Computed values

Al2Se3 (space group Cc), mobile electrons
functional: HSE06 + SOC
Seebeck coefficient α for a doping density of 1e+18/cm³ at 900 K: -570 μV/K
Seebeck coefficient α for a doping density of 1e+19/cm³ at 900 K: -380 μV/K
Seebeck coefficient α for a doping density of 1e+20/cm³ at 900 K: -233 μV/K
Seebeck coefficient α for a doping density of 1e+21/cm³ at 900 K: -112 μV/K